First-principles data

Q: What does r²SCAN give for La2CoGa (P2_1/m, No. 11)?
A: The energy of formation is -0.25 eV/atom.